Computed values

compound; symmetry; case; theory; remark; result
orthorhombic LaMn2SiN; Cmcm, #63; at 600 K; r2SCAN; -; "lattice thermal conductivity κ_L in the a direction 5.1 W/m·K; lattice thermal conductivity κ_l in the b direction 4.6 W/m·K; lattice thermal conductivity along [001] 5.2 W/m·K"
orthorhombic SrScO(BO3); Pnma, #62; -; r2SCAN; -; "frequency of the highest phonon mode 1376 cm-1; average phonon frequency 450 cm-1; θ_D (from mean phonon frequency) 863 K; largest phonon DOS gap 239 cm-1; ZPVE 83.7 meV per atom; specific isochoric heat capacity c_v at T = 298 K 0.587 J/(g K)"
hexagonal CoCN2; P63/mmc, #194; -3% biaxial strain in the (0001) plane, other dimensions held; rMS-RPBEl; -; "DOS within ~0.2 eV of E_F 0.321 states/eV per atom; strain energy per atom 15.76 meV per atom; mean in-plane stress (negative in compression) -9.210 GPa"
BeGeAsP; Cc; electrons; HSE06 with spin–orbit coupling; -; "maximum PF/τ at 300 K 6.4 ×10¹⁰ W/(m K² s); maximum PF/τ at 600 K 28 ×10¹⁰ W/(m K² s); maximum PF/τ at 900 K 63 ×10¹⁰ W/(m K² s)"
monoclinic Mg4Ni6Ge2AsO16; C2/m, #12; -; r2SCAN; the magnetic order is undecided; total magnetic moment per atom 0.0 μ_B/atom
tetragonal Nb2MnB2; P4/mbm, #127; -; r2SCAN; -; "density ρ 7.56 g/cm3; energy relative to competing phases 46 meV per atom; crystal binding energy relative to isolated atoms 6.31 eV/atom; Fermi-level density of states 0.59 per eV per atom"
monoclinic CoGaSe3; P21, #4; -; r2SCAN+rVV10; -; "density ρ 5.44 g/cm3; energy relative to competing phases 90 meV per atom; crystal binding energy relative to isolated atoms 3.66 eV/atom"
orthorhombic YHfAg6; Pmm2, #25; -; r2SCAN; -; DOS at E_F 0.45 per eV per atom
orthorhombic SrGaZr2N4; Cmcm, #63; -; r2SCAN; -; "real part ε_1 of the complex permittivity for 633 nm light 8.6; imaginary part of the dielectric constant at a wavelength of 633 nm 2.2"
tetragonal MgSnN2; I41/amd, #141; -; PBEsol; -; lowest Γ-point phonon frequency excluding acoustic modes (imaginary reported as negative) 155.4 cm-1
Ni2ZnGe2; P-3m1; -; r2SCAN; -; "volume-normalised absorption cross-section of a small spherical particle in water over 400–700 nm 16 μm²/μm³; volume-normalised absorption cross-section of a small spherical particle in water over 700–1350 nm 5.2 μm²/μm³"
Fm-3m Rh(111) on P63/mmc AuSn(10-11), fit 2; -; -; r2SCAN+rVV10; -; "W_sep 3.09 J m-2; shortest distance across the interface 2.55 Å; ΔΦ (film relative to the substrate) 0.920 eV"